{"formula": "hexagonal CaMgGa4", "sg": "P-6m2, no. 187", "xc": "r²SCAN", "elastic modulus c11 [GPa]": 113, "elastic modulus c12 [GPa]": 57.7, "elastic modulus c13 [GPa]": 28.0, "elastic modulus c33 [GPa]": 85.4, "elastic modulus c44 [GPa]": 43.0}
{"formula": "monoclinic Ga4Se3S2", "sg": "C2/m, no. 12", "xc": "BEEF-vdW", "volume per atom [Å³ per atom]": 21.6}